First-principles data

PrTeCl in P4/nmm, at 300 K / r2SCAN+rVV10 / median free path (heat carriers): 14 nm / median speed (heat carriers): 2.2 km/s / median lifetime (heat carriers): 7.4 ps
oP10-CrB4, at 600 K / DFT-r2SCAN / median free path (heat carriers): 36 nm / median speed (heat carriers): 6.7 km/s / median lifetime (heat carriers): 4.9 ps
Mg2HgCdSe4 in No. 121, at 300 K / r2SCAN+rVV10 / median free path (heat carriers): 15 nm / median speed (heat carriers): 1.8 km/s / median lifetime (heat carriers): 10 ps
SrY2O4 in Fd-3m, at 600 K / DFT-r2SCAN / median free path (heat carriers): 49 nm / median speed (heat carriers): 3.0 km/s / median lifetime (heat carriers): 13 ps
MnNb2S6 in No. 12, at 300 K / r2SCAN+rVV10 / median free path (heat carriers): 86 nm / median speed (heat carriers): 3.1 km/s / median lifetime (heat carriers): 23 ps
scheelite-type CaSeO4, at 600 K / DFT-r2SCAN / median free path (heat carriers): 5.3 nm / median speed (heat carriers): 3.0 km/s / median lifetime (heat carriers): 1.7 ps
ordered Ga0.875Al0.125Sb in No. 216, at 300 K / r2SCAN+rVV10 / median free path (heat carriers): 660 nm / median speed (heat carriers): 2.3 km/s / median lifetime (heat carriers): 390 ps
SnTeSe4 in No. 12, at 300 K / r2SCAN+rVV10 / median free path (heat carriers): 38 nm / median speed (heat carriers): 1.9 km/s / median lifetime (heat carriers): 18 ps
Zn2SnSiAs4 in I-4, at 300 K / DFT-r2SCAN / median free path (heat carriers): 210 nm / median speed (heat carriers): 2.4 km/s / median lifetime (heat carriers): 73 ps
PtP2O6F2 in P-3, at 600 K / r2SCAN+rVV10 / median free path (heat carriers): 22 nm / median speed (heat carriers): 3.1 km/s / median lifetime (heat carriers): 7.3 ps
Ni2PdTiO6 in No. 146, at 300 K / r2SCAN+U / median free path (heat carriers): 74 nm / median speed (heat carriers): 3.7 km/s / median lifetime (heat carriers): 16 ps
Ni3TeO6 in R3, at 600 K / r2SCAN+U / median free path (heat carriers): 25 nm / median speed (heat carriers): 3.5 km/s / median lifetime (heat carriers): 6.5 ps
V5Si3 in I4/mcm, at 300 K / DFT-r2SCAN / median free path (heat carriers): 43 nm / median speed (heat carriers): 4.2 km/s / median lifetime (heat carriers): 9.8 ps
Ca8P5Cl in No. 82, at 600 K / DFT-r2SCAN / median free path (heat carriers): 4.7 nm / median speed (heat carriers): 2.9 km/s / median lifetime (heat carriers): 1.5 ps
KNaNbOF5 in No. 33, at 300 K / DFT-r2SCAN / median free path (heat carriers): 8.1 nm / median speed (heat carriers): 1.9 km/s / median lifetime (heat carriers): 3.7 ps
Sr2RhF7 in No. 14, at 300 K / DFT-r2SCAN / median free path (heat carriers): 12 nm / median speed (heat carriers): 2.2 km/s / median lifetime (heat carriers): 4.5 ps
huntite-type YbAl3(BO3)4, at 300 K / DFT-r2SCAN / median free path (heat carriers): 8.7 nm / median speed (heat carriers): 3.3 km/s / median lifetime (heat carriers): 2.4 ps
InSn2Se4 in I-42d, at 300 K / r2SCAN+rVV10 / median free path (heat carriers): 16 nm / median speed (heat carriers): 1.5 km/s / median lifetime (heat carriers): 9.9 ps
In7AlP8 in F-43m, at 300 K / r2SCAN+rVV10 / median free path (heat carriers): 470 nm / median speed (heat carriers): 2.3 km/s / median lifetime (heat carriers): 170 ps
CoAs2O6 in No. 162, at 600 K / r2SCAN+U / median free path (heat carriers): 18 nm / median speed (heat carriers): 3.8 km/s / median lifetime (heat carriers): 4.8 ps
Ge3O4 in No. 135, at 300 K / DFT-r2SCAN / median free path (heat carriers): 83 nm / median speed (heat carriers): 2.9 km/s / median lifetime (heat carriers): 25 ps
Ge2V2O7 in No. 15, at 600 K / r2SCAN+U / median free path (heat carriers): 24 nm / median speed (heat carriers): 3.0 km/s / median lifetime (heat carriers): 8.4 ps
demicheleite-(I) (BiSI) in Pnma, at 300 K / r2SCAN+rVV10 / median free path (heat carriers): 11 nm / median speed (heat carriers): 1.2 km/s / median lifetime (heat carriers): 8.7 ps
Na4Ga3Si3O12Br in P-43n, at 600 K / DFT-r2SCAN / median free path (heat carriers): 33 nm / median speed (heat carriers): 2.5 km/s / median lifetime (heat carriers): 9.2 ps